Simulation summary

r²SCAN predicts that HfNiZn5 (space group P4/mmm) has a convex hull distance ΔE_hull of 37 meV per atom, a cohesive energy Ec of 2.84 eV/atom, a DOS at EF of 0.35 per eV per atom, a bare Sommerfeld coefficient of 5.81 mJ/(mol K²), a density ρ of 8.74 g/cc and a SOC-corrected formation energy of -0.210 eV/atom.
r²SCAN gives zinc-blende GaP (space group F-43m) a direction-averaged CLTE at 300 K of 4.929 10⁻⁶/K, a Grüneisen parameter at 300 K of 0.735, a heat capacity Cp at 300 K of 43.50 J/(mol K) and an entropy S at T = 298.15 K of 50.88 J/(mol K). Experiment gives it a linear thermal expansion coefficient of 5.3 10⁻⁶/K (zincblende, 300 K), a Grüneisen parameter of 0.76 (high-temperature value, thermal expansion), a heat capacity of 43.87 J/(mol K) (298 K) and a standard entropy of 52.3 J/(mol K) (cubic, 298 K).